Simulation summary

At the r²SCAN+rVV10 with HSE06 band edges level, a Ba monovacancy (V_Ba) in Ba2CaAl2P4 (C2/m) (remark: further charges may be stable) shows an ε(2-/0) − Ev of 0.23 eV and an Ec − ε(2-/0) of 0.78 eV.
At the r²SCAN with HSE06 band edges level, Ni incorporated on the Sb sublattice (Ni_Sb) in BiSb3O9 (P2_1/m) (4f position, fractional coordinates 0.47, 0.01, 0.7) shows an ε(2+/3+) − Ev of 0.18 eV, an Ec − ε(2+/3+) of 3.50 eV, an ε(-/0) − Ev of 1.34 eV, an Ec − ε(-/0) of 2.34 eV, an ε(2-/-) − Ev of 1.44 eV and an Ec − ε(2-/-) of 2.24 eV.
According to HSE06, Te on Zn's site in Zn2Te3O8 (C2/c) has an ε(0/2+) − Ev of 2.69 eV, an Ec − ε(0/2+) of 2.07 eV, an ε(2-/0) − Ev of 2.93 eV and an Ec − ε(2-/0) of 1.82 eV.
According to HSE06, Bi vacancy in kyawthuite (BiSbO4) (C2/c) has an ε(-/0) − Ev of 1.47 eV, an Ec − ε(-/0) of 2.83 eV, an ε(3-/-) − Ev of 1.69 eV and an Ec − ε(3-/-) of 2.60 eV.
At the r²SCAN+rVV10 with HSE06 band edges level, Hf vacancy in HfS2 (R-3m) (remark: further charges may be stable) shows an ε(2-/0) − Ev of 1.22 eV, an Ec − ε(2-/0) of 0.60 eV, an ε(4-/2-) − Ev of 1.55 eV and an Ec − ε(4-/2-) of 0.27 eV.
According to HSE06, Sc incorporated on the Si site (Sc_Si) in SiO2 glass (⟨…⟩ over sites) (remark: this method failed its lab check; a learned potential made the glass; HSE06 spreads holes too much in silica) has an ε(-/0) − Ev of 2.03 eV and an Ec − ε(-/0) of 5.46 eV.
According to r²SCAN, a defect pair of N incorporated on the O sublattice and N incorporated on the O sublattice (N_O–N_O) in rhombohedral lanthanum aluminum oxide (R-3c) has an ε(3+/4+) − Ev of 0.34 eV, an ε(2+/3+) − Ev of 0.94 eV, an ε(+/2+) − Ev of 1.55 eV, an ε(0/+) − Ev of 1.65 eV and an ε(2-/0) − Ev of 1.77 eV.
According to HSE06, F incorporated on the S sublattice (F_S) in Cu2Al2TeS3 (C2) (direct coordinates 0.25 0.28 0.74, Wyckoff symbol 4c) has an ε(-/+) − Ev of 1.74 eV and an Ec − ε(-/+) of 0.64 eV.
According to r²SCAN with HSE06 band edges, F on O's site in CaMg3(CO3)4 (R32) (site 9e at 0.86 0 0.5) has an ε(0/+) − Ev of 3.81 eV, an Ec − ε(0/+) of 3.23 eV, an ε(-/0) − Ev of 4.34 eV and an Ec − ε(-/0) of 2.70 eV.
According to HSE06, Al on Si's site in CaAl2SiO6 (Cc) (remark: further charges may be stable) has an ε(-/0) − Ev of 0.98 eV and an Ec − ε(-/0) of 5.66 eV.
At the HSE06 level, the Ag interstitial (Ag_i) in Sc2O3 glass (⟨…⟩ over sites) (remark: this method failed its lab check; a learned potential made the glass) shows an ε(-/0) − Ev of 3.86 eV, an Ec − ε(-/0) of 1.62 eV, an ε(+/3+) − Ev of 1.25 eV, an Ec − ε(+/3+) of 4.24 eV, an ε(-/+) − Ev of 4.09 eV and an Ec − ε(-/+) of 1.40 eV.
At the HSE06 level, Sr on Ti's site in Sr2TiO(PO4)2 (Cc) shows an ε(2-/-) − Ev of 1.40 eV and an Ec − ε(2-/-) of 3.13 eV.